Simulation summary

compound; symmetry; theory; bulk modulus [GPa]; measured
double perovskite RuLa₂LiO₆; -; r²SCAN; 105; -
AlNi₂; I4/mmm; SOGGA11; 141; -
W₂V₂BiSmO₁₂; Pc; r²SCAN+U; 142; -
Ga₂PtPdCa; P4/nmm; r²SCAN; 100; -
Al₄S₄TeSe; Cm; HSE06+D3(BJ); 40; -
Ir₂NiCo; I-4m2; r²SCAN; 286; -
Al₂Pd₈Sc; Immm; r²SCAN; 157; -
FeMnCuO₄; P4₁22; r²SCAN+U; 169; -
Cr₂FeO₄; Fd-3m; PBEsol, Reuss's bound at 300 K, on the crystal relaxed again in that; 188; bulk modulus 203.3 GPa (chromite, spinel, single crystal, 298 K, adiabatic)
AgCa₂LiCl₆; R3; PBEsol; 34; -
AlCu₃; I4/mmm; r²SCAN; 151; -
orthorhombic NiMnSi; -; r²SCAN; 156; -
Y₈As₄P₃S; R-3m; r²SCAN; 87; -
Pd₂W; Immm; PET-OMAD-S (machine-learned potential); 249; -
BaMg6Al2; P4/mmm; LDA; 41; -
Ir₄Se₃SF₄; R3m; PET-MAD-S 1.6+D3(BJ) (machine-learned potential); 52; -